Simulation summary

When Pd2Au3In3 intermetallic in P-62m is calculated with HSE, the computed band-gap energy is 0.00 eV.

We ran r²SCAN with spin–orbit coupling on C6H14F4HfN2O2 in C2/c and found that its spin-splitting energy ΔE (VB) is 0.00 meV, its coefficient α of the SOC-induced valence-band spin splitting is 0.00 eV Å, its conduction band spin-splitting energy is 0.00 meV and its spin-splitting strength α in the conduction band is 0.00 eV Å.

When (VO)2P2O7 in Pbcn is calculated with r²SCAN+U, the B0 is 73 GPa.

We ran HISS on ZrAuGa2 in P4/mmm (at 1.5 GPa) (remark: without LO-TO splitting) and found that its top zone-centre optical mode is 237 cm^-1.

When titanium selenide (Ti5Se4) in I4/m is calculated with r²SCAN, the Ti c-axis RMS displacement at 298 K is 0.081 Å, the Ti RMS displacement ⊥ c at 298 K is 0.077 Å, the Se c-axis RMS displacement at 298 K is 0.075 Å and the Se RMS displacement ⊥ c at 298 K is 0.079 Å.

When the Sc5Sn3/AlGaN2(0001) interface is calculated with r²SCAN with HSE06 band edges (remark: this method failed its lab check), the barrier height ΦBn is 1.79 eV and the barrier height ΦBp is 2.39 eV.

When Y2CuZnAs2O2 in P-4m2 (+1.6% biaxial strain in the (110) plane) is calculated with r²SCAN, the minimum optical phonon frequency ω_min at the Γ point (imaginary modes negative) is 46.29 cm^-1.

When CaSiO3 in C2/c is calculated with r²SCAN, the computed band-gap energy is 5.53 eV.

When Pt5Cu4Zn intermetallic in P4/mmm is calculated with r²SCAN, the computed band-gap energy is 0.00 eV.

We ran r²SCAN with the coupling to phonons on neodymium boride (NdB) in Cmcm and found that its γ (r2SCAN) is 5.24 mJ/(mol K²).

When silver chromium hafnium sulfide (AgCrHfS4) in Imma is calculated with r²SCAN, the maximum spin moment within an atomic sphere is 2.79 Bohr magnetons and the min E(other magnetic orders) − min E(altermagnetic orders) is -33 meV per magnetic atom.

When barium indium antimonide (Ba3InSb3) in Cmce is calculated with r²SCAN+rVV10, the energy above the convex hull is 0.0 meV/atom, the atomization energy per atom is 3.65 eV/atom, the theoretical density is 5.28 g/cm3 and the ΔEf with SOC is -1.121 eV/atom.